Within DFT-r2SCAN, Li2MgSiTe4 (space group #82) is found to have a cell volume of 493.9 Å³ and a number of formula units Z of 2.

Within DFT-r2SCAN, Si2ZrO6 (space group Immm) is found to have a cell volume (Z = 2) of 190.8 Å³ and a volume per atom of 10.60 Å³.